Calculated properties

| formula | symmetry | theory | result |
|---|---|---|---|
| AlAg | Amm2, No. 38 | HSE06 hybrid DFT | cell volume (Z = 6) 217.1 Å³; volume per atom 18.09 Å³ |
| NiMnInAl | P4/mmm, No. 123 | DFT (PBEsol) | volume of the unit cell 110.8 Å³; number of atoms in the cell 8; volume per atom 13.86 Å³ |
| Sr2PdSe3 | Immm | r2SCAN meta-GGA | cell volume V (Z = 2) 327.0 Å³ |
| PtNi$_3$Ta$_8$ | P422, No. 89 | PET-OMat-S (machine-learned potential) | unit cell volume 194.2 Å³; number of formula units Z 1 |
| AlGaNAs | Pmm2, No. 25 | PBE+D3(BJ) | unit cell volume (Z = 1) 64.92 Å³ |
| MgHgS2 | Cm | HSE06 hybrid DFT | conventional cell volume (16 atoms) 387.5 Å³ |
| SrBa$_2$O$_3$ | Cmcm, No. 63 | r2SCAN+D3(BJ) | conventional cell volume 458.0 Å³; number of formula units Z 4 |
| ScBrI2 | Cm | DFT-LDA | unit cell volume (8 atoms) 297.0 Å³; volume per atom 37.12 Å³ |